Computed values

compound, space group, functional, formation energy [eV/atom]
AuAgCl₄, "C2/c, monoclinic", HSE06+D3(BJ), -0.45